Calculated properties

With DFT-r2SCAN, we obtain for orthorhombic Sc3PS2 (Immm) a bandwidth of hyperbolic dispersion of 0.00 eV and an average interband dielectric loss factor ε″ over the 800–2500 nm band of 6.4.
With DFT-r2SCAN, we obtain for tetragonal YRu2P2 (I4/mmm) a volume of 15.6 Å³ per atom.
Calculations on Cs2CaMgP2 (P-4m2) with r2SCAN+rVV10 yield a principal component of the electric field gradient at the cesium site of 1.57 ×10²¹ V/m², an EFG asymmetry parameter η at the Cs site of 0.66, a Cs quadrupolar coupling constant CQ (absolute value) of 0.130 MHz, a highest NQR transition frequency for Cs of 0.027 MHz, a principal component of the electric field gradient at the calcium site of 1.96 ×10²¹ V/m² and an EFG asymmetry parameter η at the Ca site of 0.00.
Calculations on tetragonal Mg2SnSiN4 (I-42m) with DFT-PBEsol yield a bulk modulus B of 158 GPa.
With r2SCAN+U, we obtain for Na3Mn3GeO8 (C2/m) a Nv at 300 K of 3.4e+20 cm^-3, an energy offset ΔE to the next same-spin valence band of 0.03 eV and an absolute energy difference between the majority- and minority-spin VBMs of 0.18 eV.
With DFT-r2SCAN, we obtain for orthorhombic SrCaHf2O6 (Imm2) an electron DOS mass mde of 0.79 mₑ, an effective DOS Nc (T = 300 K) of 1.8e+19 cm^-3, an energy separation between the two lowest conduction bands of 0.25 eV, a hole effective mass of 1.7 mₑ, a mh* (DOS) of 2.1 mₑ and a Nv at 300 K of 7.4e+19 cm^-3.
With DFT-r2SCAN, we obtain for cubic CaYMgAl (F-43m) a density of states at the Fermi level of 0.41 per eV per atom.
With DFT-r2SCAN, we obtain for monoclinic Pd8Si2As (C2/m) a CIELAB lightness L* of 78, a CIELAB red-green coordinate a* of -2, a b* value of 4 and a C* of 4.
Calculations on L21 ScNi2Ga with DFT-r2SCAN yield a r.m.s. band velocity at the Fermi level of 0.51 ×10⁶ m/s, a logarithmic average phonon frequency ω_log of 12 meV, a ħω̄_2 of 15 meV, an electron-phonon coupling constant λ times mean square phonon energy of 110 meV², a phonon energy ħω where cumulative λ(ω) reaches λ/2 of 13 meV and a ħω_max of 35 meV.
With r2SCAN+rVV10, we obtain for 1L-phosphorene contacted by Sb(0001) an unrelaxed work of separation W_sep of 0.310 J m-2, a vertical separation dz at the interface of 3.36 Å, a contact work function of 4.31 eV and a change in vacuum level upon adsorption of the 2D material of 0.220 eV.
Calculations on cubic Li2TlP (Fm-3m) with DFT-HSE06 (remark: doubtful: the gap is so narrow that the bands may be crossed or inverted) yield a calculated energy gap of 0.14 eV.
Calculations on rhombohedral Ba4ZrO6 (R-3c) with DFT-r2SCAN yield a formation energy per atom of -3.10 eV per atom.
With r2SCAN+rVV10, we obtain for monoclinic C12H16K2N12O16Zn (C2/m) a CBM effective mass of 3.30 mₑ.
Calculations on Ca8PtSn2 (C2/m) with DFT-r2SCAN yield a density of states at the Fermi level of 0.30 per eV per atom.
Calculations on hexagonal Cs2Rb3AuP2 (P6_3/mmc) with r2SCAN+rVV10 yield a formation energy per atom of -0.47 eV per atom.
Calculations on trigonal CsKZrCl6 (P-31c) with r2SCAN+rVV10 yield a Bader partial charge averaged over Cs sites of 0.90 e, a Bader partial charge averaged over K sites of 0.87 e, a Bader partial charge averaged over Zr sites of 2.47 e and a Bader partial charge averaged over Cl sites of -0.71 e.
Calculations on triclinic AgCuCdGeSe3S (P1) with SOGGA yield an energy of mixing ΔE_mix (reference states: AgCuCdGeSe4 and AgCuCdGeS4, both in space group I-4) of 1.724 meV per atom.
Calculations on monoclinic Zn2MnSe3 (Cc) with DFT-r2SCAN yield an average phonon frequency of the Zn atoms of 143 cm-1, an average phonon frequency of the Mn atoms of 165 cm-1 and an average phonon frequency of the Se atoms of 154 cm-1.
Calculations on La3BeInS7 (P63) with DFT-r2SCAN yield a r2SCAN-calculated gap in the absence of spin-orbit effects of 2.05 eV.
With r2SCAN+rVV10, we obtain for the (100) monoclinic C2H10CdCl4N2 surface (P2_1/c) (top layer half a layer of Cd, then Cl, from the bulk band edges) a CBM depth below vacuum of 3.60 eV.
With DFT-r2SCAN, we obtain for monoclinic GdCuS2 (P2_1/c) a mh* at 7° from [101] of 0.35 mₑ, a mh* at 10° from [10−1] of 1.3 mₑ and an effective hole mass parallel to b of 1.9 mₑ.
With DFT-r2SCAN, we obtain for Mg8NiPt2 (Immm) a bulk resistivity times mean free path along the axis where the product is largest of 25.1 ×10⁻¹⁶ Ω m².
Calculations on orthorhombic LiBa2Ge3 (Fddd) with DFT-r2SCAN yield an effective hole mass parallel to b of 0.89 mₑ, a hole mass parallel to the c-axis of 1.2 mₑ and a hole eff. mass (a direction) of 3.1 mₑ.
Calculations on a hexagonal LiPd(10-10)/tetragonal K2UO4(001) junction with r2SCAN+rVV10 yield a d_min (film–substrate) of 1.91 Å.